| Compound | Symmetry | Case | Functional | Remark | Result |
|---|---|---|---|---|---|
| Ta2NiS6 | C2/m | - | r2SCAN+rVV10 | - | exfoliation energy 21.5 meV/Å²; exfoliation energy 69 meV/atom; layer states at Fermi level 0.14 per eV per atom; layer band overlap 0.22 eV; layer work function 5.74 eV |
| rhombohedral ScInTe₃ | R3m | - | r2SCAN+rVV10 | - | exfoliation energy 22.8 meV/Å² |
| trigonal Li₂UI₆ | P3̄1c | - | r2SCAN+rVV10 | - | exfoliation energy 11.9 meV/Å²; exfoliation energy 62 meV/atom; layer ionisation energy 6.12 eV |
| orthorhombic ZrSeS | Pmn2₁ | - | r2SCAN+rVV10 | - | exfoliation energy 16.7 meV/Å²; exfoliation energy 67 meV/atom; exfoliation energy from a better stacking 16.9 meV/Å²; layer ionisation energy 6.21 eV |
| monoclinic ThI₃Cl | C2/m | - | r2SCAN+rVV10 | - | exfoliation energy 9.4 meV/Å²; exfoliation energy 52 meV/atom; layer ionisation energy 6.69 eV |
| GaTe | C2/m | - | r2SCAN+rVV10 | - | exfoliation energy 12.7 meV/Å²; exfoliation energy 66 meV/atom; layer ionisation energy 5.19 eV |
| trigonal InSiS₃ | P3̄1m | - | r2SCAN+rVV10 | - | exfoliation energy 15.6 meV/Å²; exfoliation energy 52 meV/atom; exfoliation energy from a better stacking 16.6 meV/Å²; layer ionisation energy 6.61 eV |
| rhombohedral chromium silicon telluride | R3̄ | - | r2SCAN+rVV10 | - | exfoliation energy 17.8 meV/Å²; exfoliation energy without the dispersion term 3.5 meV/Å² |
| monoclinic C₁₆H₁₂N₂O₅Pb | C2/c | - | r2SCAN+rVV10 | - | exfoliation energy 31.1 meV/Å²; exfoliation energy 34 meV/atom; layer ionisation energy 3.80 eV |
| BaNiCl5 | Immm | - | r2SCAN+U+rVV10 | - | exfoliation energy 16.1 meV/Å²; exfoliation energy 74 meV/atom; layer ionisation energy 7.51 eV; layer electron affinity 7.03 eV |
| tetradymite-type Sb2Te2Se | R-3m | - | r2SCAN+rVV10 | - | exfoliation energy 19.9 meV/Å²; exfoliation energy without the dispersion term 5.24 meV/Å² |
| Pd5InSe2 | I4/mmm | - | r2SCAN+rVV10 | - | exfoliation energy 31.1 meV/Å²; exfoliation energy 62 meV/atom; layer states at Fermi level 0.39 per eV per atom; layer work function 5.13 eV; layer thickness between outermost nuclei 7.01 Å |
| triclinic C₆H₄AgN₅ | P1̄ | - | r2SCAN+rVV10 | - | exfoliation energy 14.6 meV/Å²; exfoliation energy 27 meV/atom; layer ionisation energy 5.44 eV; layer electron affinity 2.37 eV; layer thickness between outermost nuclei 5.55 Å |
| CrSI | Pmmn | - | r2SCAN+rVV10 | - | exfoliation energy 15.6 meV/Å²; exfoliation energy 45 meV/atom; layer ionisation energy 6.01 eV |
| BaSb2F12 | P-1 | - | r2SCAN+rVV10 | - | exfoliation energy 17.6 meV/Å²; exfoliation energy 28 meV/atom; layer ionisation energy 11.24 eV |
| triclinic LiNiCl₄ | P1̄ | - | r2SCAN+U+rVV10 | - | exfoliation energy 14.4 meV/Å²; exfoliation energy 51 meV/atom; layer ionisation energy 7.92 eV; layer electron affinity 7.39 eV |
| orthorhombic CrSeI | Cmcm | - | r2SCAN+rVV10 | - | exfoliation energy 10.3 meV/Å²; exfoliation energy 32 meV/atom; exfoliation energy from a better stacking 15.2 meV/Å² |
| monoclinic Nb₂PdSe₄S₂ | C2/m | - | r2SCAN+rVV10 | - | exfoliation energy 23.4 meV/Å²; exfoliation energy 82 meV/atom; layer states at Fermi level 0.18 per eV per atom; layer band overlap 0.46 eV; layer work function 5.47 eV |
| rhombohedral Ba₂PtGa | R3m | - | r2SCAN+rVV10 | - | exfoliation energy 31.5 meV/Å²; exfoliation energy 137 meV/atom; layer states at Fermi level 0.76 per eV per atom; layer work function 2.54 eV; layer net moment 0.63 μB per formula unit |
| TiNbSe4 | C2/m | - | r2SCAN+rVV10 | - | exfoliation energy 23.2 meV/Å²; exfoliation energy 83 meV/atom; layer states at Fermi level 0.41 per eV per atom; layer work function 5.21 eV; layer thickness between outermost nuclei 3.21 Å |
| monoclinic C₄H₃CuI₂N₂ | P2₁/c | - | r2SCAN+rVV10 | - | exfoliation energy 23.6 meV/Å²; exfoliation energy 53 meV/atom; layer ionisation energy 4.95 eV |
| trigonal TmAgP₂Se₆ | P3̄1c | - | r2SCAN+rVV10 | 4f levels left out | exfoliation energy 16.6 meV/Å²; exfoliation energy 62 meV/atom; layer ionisation energy 6.00 eV; layer electron affinity 3.93 eV |
| Mn2NbS6 | C2/m | - | r2SCAN+rVV10 | - | exfoliation energy 20.8 meV/Å²; exfoliation energy without the dispersion term 3.77 meV/Å² |
| NbSe2 | P-6m2 | layer: kind 3 of 3 | r2SCAN+rVV10 | - | exfoliation energy 23.7 meV/Å²; exfoliation energy 83 meV/atom; exfoliation energy from a better stacking 24.2 meV/Å²; layer states at Fermi level 0.47 per eV per atom; layer work function 5.10 eV |